formula & symmetry & method & result \\
\hline
WCu$_{6}$Al$_{5}$ & Cmmm, orthorhombic & PET-MAD-S 1.6 (machine-learned potential) & unit cell volume 316.2 Å³; number of formula units Z 2 \\
Cu$_{3}$In$_{3}$Sn$_{2}$ & P4mm, tetragonal & PET-OMAD-S (machine-learned potential) & unit cell volume (Z = 1) 156.0 Å³ \\
InGa$_{4}$P$_{2}$Bi$_{3}$ & I-4m2, tetragonal & MACE-MPA-0 (machine-learned potential) & unit cell volume 576.5 Å³; number of atoms in the cell 20 \\
MgSn3 & Pm-3m & vdW-DF3-opt2 & unit cell volume 102.8 Å³; number of atoms in the cell 4 \\